First-principles data

| formula | space group | theory | remark | result |
|---|---|---|---|---|
| aluminum gallium oxide (Al5Ga3O12) | P1 | PET-MAD-S 1.6 (machine-learned potential) | - | conventional cell volume 174.1 Å³; number of atoms in the cell 20 |
| calcium hafnium zirconium arsenide (Ca3HfZr2As6) | C2/m | r2SCAN | - | conventional cell volume (24 atoms) 551.5 Å³ |
| Ti-W-Al compound TiWAl6 | Cmmm | EAM (force field) | doubtful: it relaxed to a cell whose proportions differ from the given one's by over 8% | conventional cell volume 268.1 Å³; number of atoms in the cell 16; volume per atom 16.76 Å³ |
| scandium gallium nitride (Sc3Ga2N5) | I4/mmm | PET-OMAD-S (machine-learned potential) | - | conventional cell volume (20 atoms) 211.4 Å³ |
| Ge4 Si3 Ta1 | P-43m | SevenNet-0 (machine-learned potential) | - | conventional cell volume (8 atoms) 183.4 Å³ |
| uranium silicide (USi2) | I41/amd | AM05 | - | conventional cell volume 205.4 Å³; number of formula units Z 4; volume per atom 17.12 Å³ |
| Zr-Ni-Ga compound Zr3Ni2Ga | P4/mmm | HSE06 | - | conventional cell volume (Z = 1) 102.6 Å³ |
| fcc Sb | Fm-3m | LAK | - | conventional cell volume 116.9 Å³; number of atoms in the cell 4 |
| cobalt rhodium titanium selenide (CoRhTiSe4) | Cm | r2SCAN | - | conventional cell volume 261.8 Å³; number of atoms in the cell 14 |
| strontium mercury oxide (Sr4Hg3O7) | R-3m | r2SCAN | - | conventional cell volume (hexagonal axes) 824.5 Å³; number of formula units Z 3 |
| cinnabar (HgS) | P3221 | PBEsol | - | conventional cell volume 139.0 Å³; number of atoms in the cell 6 |
| Cu3 S3 Sb1 | R3c | PET-OMat-S+D3(BJ) (machine-learned potential) | - | conventional cell volume (hexagonal axes, 42 atoms) 723.4 Å³ |